[a learned potential, harmonic, at constant volume, without any electrons' part, on a structure that the potential relaxed and DFT didn't] LiBeAs (space group P4/nmm): harmonic heat capacity at 298 K by a learned potential = 62.7 J/(mol K)
[DFT-r2SCAN] CaPtGe2 (space group Cmcm): energy above hull = 33 meV/atom, cohesive energy = 4.64 eV/atom, states at Fermi level = 0.38 per eV per atom, unenhanced Sommerfeld coefficient = 3.56 mJ/(mol K²), density = 7.75 g/cm³, formation energy with spin-orbit coupling = -0.747 eV/atom
[DFT-r2SCAN] NiPd₂Ag (space group P4/mmm): energy above hull = 28 meV/atom, cohesive energy = 3.95 eV/atom, states at Fermi level = 0.61 per eV per atom, unenhanced Sommerfeld coefficient = 5.72 mJ/(mol K²), density = 10.86 g/cm³
[DFT-PBEsol] Al₂SbBi (space group I4̄2d): lowest optical phonon at the zone centre (negative if imaginary) = 46.05 cm⁻¹, mean linear thermal expansion coefficient at 300 K = 3.634 10⁻⁶/K, mean Grüneisen parameter at 300 K = 0.422, heat capacity at constant pressure at 300 K = 92.16 J/(mol K), entropy at 298.15 K = 145.56 J/(mol K)
[r²SCAN+rVV10] Ba₂RuCuN (space group P4/mmm): energy above hull = 133 meV/atom, cohesive energy = 4.26 eV/atom, states at Fermi level = 0.40 per eV per atom, unenhanced Sommerfeld coefficient = 4.75 mJ/(mol K²), density = 6.20 g/cm³
[DFT-r2SCAN] MnP₄ (space group C2/c): energy above hull = 10 meV/atom, cohesive energy = 3.69 eV/atom, states at Fermi level = 0.11 per eV per atom, unenhanced Sommerfeld coefficient = 1.35 mJ/(mol K²), density = 3.98 g/cm³; vs lab value: MnP4 (monoclinic 8-layer (8L), C2/c): density = 4.082 g/cm³ (298 K, X-ray density)
[PBEsol+DMFT] Hf₃Zr₃CoAlIn (space group P6̄): electronic heat capacity coefficient γ = 31.275 mJ/(mol K²)
[DFT-r2SCAN] Ca3Y3Ge4 (space group Amm2): energy above hull = 88 meV/atom, cohesive energy = 4.20 eV/atom, states at Fermi level = 0.44 per eV per atom, unenhanced Sommerfeld coefficient = 10.3 mJ/(mol K²), density = 4.46 g/cm³
[DFT-r2SCAN] IrO₃ (space group P6₃22): energy above hull = 106 meV/atom, cohesive energy = 4.52 eV/atom, states at Fermi level = 0.63 per eV per atom, unenhanced Sommerfeld coefficient = 5.92 mJ/(mol K²), density = 9.54 g/cm³, formation energy with spin-orbit coupling = -0.639 eV/atom
[DFT-r2SCAN] Ru3Al2B2 (space group Cmmm): vibrational entropy (50 K) = 7.7 J/(mol K), vibrational entropy (100 K) = 34.3 J/(mol K), vibrational entropy (200 K) = 95.9 J/(mol K), vibrational entropy (298 K) = 147.7 J/(mol K), vibrational entropy (600 K) = 256.2 J/(mol K), vibrational entropy (1000 K) = 341.6 J/(mol K)
[DFT-r2SCAN] CuAgAu₂ (space group I4/mmm): energy above hull = 45 meV/atom, cohesive energy = 3.43 eV/atom, states at Fermi level = 0.26 per eV per atom, unenhanced Sommerfeld coefficient = 2.44 mJ/(mol K²), density = 14.65 g/cm³, formation energy with spin-orbit coupling = -0.031 eV/atom
[DFT-r2SCAN] Ti₄Mn₃Ga (space group Pmmm): cohesive energy = 4.13 eV/atom, states at Fermi level = 0.78 per eV per atom, unenhanced Sommerfeld coefficient = 14.64 mJ/(mol K²), density = 6.12 g/cm³
[DFT-r2SCAN] Zr₂BiAs (space group R3m): energy above hull = 46 meV/atom, cohesive energy = 5.06 eV/atom, states at Fermi level = 0.09 per eV per atom, unenhanced Sommerfeld coefficient = 0.84 mJ/(mol K²), density = 8.37 g/cm³, formation energy with spin-orbit coupling = -0.910 eV/atom
[DFT-r2SCAN] tetragonal PbTiO3 (space group P4mm): vibrational entropy (50 K) = 14.0 J/(mol K), vibrational entropy (100 K) = 38.0 J/(mol K), vibrational entropy (200 K) = 84.5 J/(mol K), vibrational entropy (298 K) = 121.5 J/(mol K), vibrational entropy (600 K) = 198.5 J/(mol K), vibrational entropy (1000 K) = 259.5 J/(mol K); vs lab value: standard entropy = 112 J/(mol K) (298 K)
[PBEsol+DMFT] Pd₄AuSn (space group C2/m), (100) slab, 12.5 Å film: electronic heat capacity coefficient γ = 4.782 mJ/(mol K²)
[DFT-r2SCAN] Ta5Ga2Ge (space group I4/mcm): energy above hull = 43 meV/atom, cohesive energy = 6.51 eV/atom, states at Fermi level = 0.56 per eV per atom, unenhanced Sommerfeld coefficient = 10.64 mJ/(mol K²), density = 14 g/cm³, formation energy with spin-orbit coupling = -0.352 eV/atom
[PET-MAD, harmonic, at constant volume, on a structure that the potential relaxed and DFT didn't] ZnRh₂SiS₆ (space group Imma): harmonic heat capacity at 298 K by a learned potential = 218 J/(mol K)
[PET-OMAD-S (machine-learned potential)] B₃P₂Bi (space group P3m1): lowest optical phonon at the zone centre (negative if imaginary) = 52.25 cm⁻¹, mean linear thermal expansion coefficient at 300 K = 3.454 10⁻⁶/K, mean Grüneisen parameter at 300 K = 0.673, heat capacity at constant pressure at 300 K = 102.06 J/(mol K), entropy at 298.15 K = 103.08 J/(mol K)
[DFT-r2SCAN] Y₂RhB₆ (space group Pbam): energy above hull = 29 meV/atom, cohesive energy = 6.33 eV/atom, states at Fermi level = 0.36 per eV per atom, unenhanced Sommerfeld coefficient = 7.65 mJ/(mol K²), density = 5.93 g/cm³
[DFT-r2SCAN] Sc₄PtAu₃ (space group Pmm2): energy above hull = 4 meV/atom, cohesive energy = 4.98 eV/atom, states at Fermi level = 0.75 per eV per atom, unenhanced Sommerfeld coefficient = 14.16 mJ/(mol K²), density = 10.22 g/cm³, formation energy with spin-orbit coupling = -1.001 eV/atom
[PBEsol+DMFT] Co₄Ni₃Ga (space group I4/mmm), +1% biaxial strain in the (001) plane: electronic heat capacity coefficient γ = 117.76 mJ/(mol K²)
[PBEsol+DMFT] CoTe (space group P6₃/mmc), on the lattice of CrTe: electronic heat capacity coefficient γ = 25.28 mJ/(mol K²)
[DFT-r2SCAN] Ba3Sr8Ca (space group P-31m): energy above hull = 12 meV/atom, cohesive energy = 1.88 eV/atom, states at Fermi level = 1.09 per eV per atom, unenhanced Sommerfeld coefficient = 30.7 mJ/(mol K²), density = 2.75 g/cm³
[PBEsol+DMFT] RhCo₄ (space group R3̄m), (0001) slab, 10.1 Å film: electronic heat capacity coefficient γ = 90.00 mJ/(mol K²)
[DFT-r2SCAN] La₃Y (space group P6̄m2): cohesive energy = 3.98 eV/atom, states at Fermi level = 1.26 per eV per atom, unenhanced Sommerfeld coefficient = 11.84 mJ/(mol K²), density = 5.71 g/cm³
[DFT-r2SCAN] SrPdIn (space group Pnma): energy above hull = 0.0 meV/atom, cohesive energy = 3.49 eV/atom, states at Fermi level = 0.49 per eV per atom, unenhanced Sommerfeld coefficient = 3.48 mJ/(mol K²), density = 6.86 g/cm³
[DFT-r2SCAN] CaAl (space group Cmcm): energy above hull = 31 meV/atom, cohesive energy = 3.10 eV/atom, states at Fermi level = 0.44 per eV per atom, unenhanced Sommerfeld coefficient = 2.10 mJ/(mol K²), density = 2.03 g/cm³
[PBEsol+DMFT] CoNi₂InSb (space group P6̄m2), +0.75% uniaxial strain along [1-100]: electronic heat capacity coefficient γ = 17.290 mJ/(mol K²)
[PET-OMat, harmonic, on a structure that the potential relaxed and DFT didn't] GeV₂S₅ (space group P4̄m2): ratio of the lowest phonon gap's upper edge to its lower (1 if there is no gap) by a learned potential = 1, zero-point energy by a learned potential = 44.0 meV per atom, vibrational entropy at 298 K by a learned potential = 213.6 J/(mol K)
[PBEsol+DMFT] gamma-Nb₄N₃: electronic heat capacity coefficient γ = 8.190 mJ/(mol K²)
[r²SCAN+U] Zn₅MnO₄(BO₃)₂ (space group Pmc2₁): energy above hull = 77 meV/atom, states at Fermi level = 0.11 per eV per atom, unenhanced Sommerfeld coefficient = 4.5 mJ/(mol K²), density = 5.38 g/cm³
[PBEsol+DMFT] Ru₂ZnAl₃ (space group P4/mmm): electronic heat capacity coefficient γ = 3.708 mJ/(mol K²)